Computed values

LaAlO₃ [Imma]; PBEsol; lowest Γ-point phonon frequency excluding acoustic modes (imaginary reported as negative) 40.41 cm⁻¹; αV/3 (300 K) 8.223 ppm/°C; Grüneisen parameter at 300 K 1.673; Cp(300 K) 95.35 J/(mol K); entropy at 298.15 K 90.20 J/(mol K); vs measured: La2Al2O6 (R-3c): heat capacity = 185.29 J/(mol K) (298 K); LaAlO3 (fcc): linear thermal expansion coefficient = 9.8 10⁻⁶/K
RuCu₈ [I4/mmm]; PBEsol+DMFT; γel 17.361 mJ/(mol K²)
CaMn6Ge6 [P6/mmm]; r2SCAN; ΔE_hull 88 meV per atom; cohesion energy 3.65 eV per atom; total DOS at the Fermi energy 0.39 per eV per atom; Sommerfeld parameter γ from the bare DOS at EF 11.8 mJ/(mol K²); crystal density 7.01 g/cc
CaSO₄ [I4₁/amd]; r2SCAN; entropy at 298.15 K 97.92 J/(mol K); vs measured: CaSO4 (Cmcm): standard entropy = 106.7 J/(mol K) (298 K, insoluble form)
Na₄CoTeO₆ [P2/c]; r2SCAN+U; CV at 50 K 30 J/(mol K); CV at 100 K 97 J/(mol K); CV at 200 K 193 J/(mol K); CV at 298 K 239 J/(mol K); CV at 600 K 282 J/(mol K); CV at 1000 K 293 J/(mol K)
BaNiPtIn2 [P4/nmm]; r2SCAN; ΔE_hull 99 meV per atom; cohesion energy 3.96 eV per atom; total DOS at the Fermi energy 0.58 per eV per atom; Sommerfeld parameter γ from the bare DOS at EF 6.85 mJ/(mol K²); crystal density 8.79 g/cc; spin-orbit-corrected formation energy per atom -0.511 eV per atom
La₆FeGe₂S₁₄ [P3]; r2SCAN; CV at 50 K 152 J/(mol K); CV at 100 K 331 J/(mol K); CV at 200 K 481 J/(mol K); CV at 298 K 527 J/(mol K); CV at 600 K 561 J/(mol K); CV at 1000 K 568 J/(mol K)
Ti2AsTe6 [C2/m]; r2SCAN+rVV10; ΔE_hull 47 meV per atom; cohesion energy 3.61 eV per atom; total DOS at the Fermi energy 0.35 per eV per atom; Sommerfeld parameter γ from the bare DOS at EF 7.38 mJ/(mol K²); crystal density 6.01 g/cc; spin-orbit-corrected formation energy per atom -0.511 eV per atom